| compound | space group | case | functional | first inflection of the S K edge with a whole hole [eV] | first peak of the S K edge with a whole hole [eV] | cross-section at the first peak of the S K edge with a whole hole [Mb] | tallest peak of the S K edge with a whole hole [eV] |
|---|---|---|---|---|---|---|---|
| AgAlSnS4 | I-4 | element: S, hole: whole | r2SCAN, with a whole hole | 2470.4 | 2470.9 | 0.115 | 2473.5 |